Simulation summary

HSE gives tetragonal ZnSiAs2(110) grown on tetragonal AlInP2(112) [zincblende (110)], fit 3 (remark: not checked against measurements) a barrier height for holes going from ZnSiAs2 to AlInP2 of 0.50 eV and a barrier height for electrons going from AlInP2 to ZnSiAs2 of 0.01 eV.
r2SCAN+rVV10 with HSE06 band edges predicts that P-3m1 Li2CeP2(0001) on R-3m NaYS2(0001) has a barrier height for holes going from Li2CeP2 to NaYS2 of 1.53 eV and a barrier height for electrons going from NaYS2 to Li2CeP2 of -0.219 eV.
r2SCAN+rVV10 gives cubic ZnTe(110) grown on tetragonal CdSnAs2(110) (remark: not checked against measurements) a barrier height for holes going from ZnTe to CdSnAs2 of -0.05 eV and a barrier height for electrons going from CdSnAs2 to ZnTe of 1.52 eV.
r2SCAN+rVV10 with HSE06 band edges gives tetragonal LiOH(001) grown on rhombohedral Al2O3(01-12) a barrier height for holes going from LiOH to Al2O3 of -1.15 eV and a barrier height for electrons going from Al2O3 to LiOH of -3.16 eV.
HSE gives I-42d ZnSnP2(100) on P-4m2 InGaAs2(001) [zincblende (100)] (remark: not checked against measurements) a barrier height for holes going from ZnSnP2 to InGaAs2 of -0.29 eV and a barrier height for electrons going from InGaAs2 to ZnSnP2 of 0.85 eV.
r2SCAN+rVV10 with HSE06 band edges gives monoclinic InTaO4(110) grown on rhombohedral MgTiO3(10-14) a barrier height for holes going from InTaO4 to MgTiO3 of 0.592 eV and a barrier height for electrons going from MgTiO3 to InTaO4 of 0.685 eV.
r2SCAN+rVV10 with HSE06 band edges predicts that tetragonal MgF2(110) grown on t-ZrO2(100) has a barrier height for holes going from MgF2 to ZrO2 of -2.74 eV and a barrier height for electrons going from ZrO2 to MgF2 of 1.20 eV.
r2SCAN+rVV10 with HSE06 band edges gives Pmn21 AgCd2GaS4(100) on P42/mnm SnO2(110) a barrier height for holes going from AgCd2GaS4 to SnO2 of 2.10 eV and a barrier height for electrons going from SnO2 to AgCd2GaS4 of 1.47 eV.
r2SCAN+rVV10 with HSE06 band edges predicts that t-HfO2(001) grown on half-Heusler LiAlGe(110), fit 2 has a barrier height for holes going from HfO2 to LiAlGe of -5.36 eV and a barrier height for electrons going from LiAlGe to HfO2 of 0.616 eV.
r2SCAN+rVV10 with HSE06 band edges gives trigonal SrZn2As2(10-11) grown on tetragonal AgAlSe2(110) a barrier height for holes going from SrZn2As2 to AgAlSe2 of 1.23 eV and a barrier height for electrons going from AgAlSe2 to SrZn2As2 of 0.00407 eV.
r2SCAN+rVV10 with HSE06 band edges gives orthorhombic Sb2S3(100) grown on tetragonal Si3Ge(112) [diamond structure (110)] a barrier height for holes going from Sb2S3 to Si3Ge of -1.02 eV and a barrier height for electrons going from Si3Ge to Sb2S3 of -0.06 eV.
r2SCAN+rVV10 with HSE06 band edges predicts that cubic CsCl(110) grown on spinel ZnRh2O4(110) has a barrier height for holes going from CsCl to ZnRh2O4 of -2.33 eV and a barrier height for electrons going from ZnRh2O4 to CsCl of 1.33 eV.